Zr2GaSb3 [P-4m2]
functional: DFT (r2SCAN)
ρ × λ (worst axis): 107 ×10⁻¹⁶ Ω m²

Ga3Sc5 [C2/m]
functional: DFT (r2SCAN)
θCW: 4.4 K